Computed values

With DFT-HSE06, we obtain for ordered Cd$_{0.8}$Hg$_{0.2}$Se in R3m (at 4 GPa) a lowest optical phonon frequency at Γ (imaginary shown as negative) of 18.21 cm^-1.
Calculations on Ag1 Au3 Zn2 in P4/mmm (on the lattice of Au3AgCu2) with DFT-r2SCAN yield a lowest optical phonon frequency at Γ (imaginary shown as negative) of 47.74 cm^-1.
Calculations on As1 B3 Ga1 N3 in P3m1 with DFT-r2SCAN yield a lowest optical phonon frequency at Γ (imaginary shown as negative) of 111.4 cm^-1.
Calculations on Y2CoPdC in P4/mmm with DFT-HSE06 yield a lowest optical phonon frequency at Γ (imaginary shown as negative) of 39.81 cm^-1.
Calculations on Cu1 Ir3 in Cmmm (-1.2% uniaxial strain along [100]) with DFT-HSE06 yield a lowest optical phonon frequency at Γ (imaginary shown as negative) of 50.48 cm^-1.
Calculations on AlInSe2 in R3m with PET-OMAD-S (machine-learned potential) yield a lowest optical phonon frequency at Γ (imaginary shown as negative) of 41.08 cm^-1.
With DFT-PBEsol, we obtain for Ca1 Ga1 Zn1 in P6$_{3}$/mmc a lowest optical phonon frequency at Γ (imaginary shown as negative) of 39.01 cm^-1.
With DFT-HSE06, we obtain for B1 Cr1 in Cmcm (+3.6% shear strain between [100] and [010]) a lowest optical phonon frequency at Γ (imaginary shown as negative) of 277.3 cm^-1.
With HSE06+D3(BJ), we obtain for C$_{18}$H$_{10}$O$_{2}$ in P2$_{1}$/c a lowest optical phonon frequency at Γ (imaginary shown as negative) of 25.92 cm^-1.
With r2SCAN+D3(BJ), we obtain for BiInSb2S6 in R3m a lowest optical phonon frequency at Γ (imaginary shown as negative) of 18.42 cm^-1.
With DFT-PBEsol, we obtain for Cd3ZnSeTe3 in R3m (-0.75% biaxial strain in the (10-10) plane) a lowest optical phonon frequency at Γ (imaginary shown as negative) of 23.06 cm^-1.
With MACE-MPA-0 (machine-learned potential), we obtain for Al1 N7 Sc5 Y1 in R3m a lowest optical phonon frequency at Γ (imaginary shown as negative) of 85.18 cm^-1.
Calculations on Ag3 Pt1 in Pm-3m (+1% uniaxial strain along [111]) with DFT-PBEsol yield a lowest optical phonon frequency at Γ (imaginary shown as negative) of 115.6 cm^-1.
With DFT-PBEsol, we obtain for Br1 I2 Li2 Na1 in I4/mmm a lowest optical phonon frequency at Γ (imaginary shown as negative) of 45.06 cm^-1, an orientationally averaged electronic relative permittivity ε$_{r}$,∞ of 3.819, a n$_{avg}$ (long-wavelength limit, mean over directions) of 1.954 and a signed birefringence (n$_{ε}$ − n$_{ω}$) of -0.021.
Calculations on As3 Ga2 In4 Sb3 in P3m1 (-1% uniaxial strain along [1-100]) with DFT-PBEsol yield a lowest optical phonon frequency at Γ (imaginary shown as negative) of 23.42 cm^-1.
With DFT-HSE06, we obtain for Ir1 Pd1 V1 in P6$_{3}$/mmc (on the lattice of VIrCo) a lowest optical phonon frequency at Γ (imaginary shown as negative) of 109.3 cm^-1.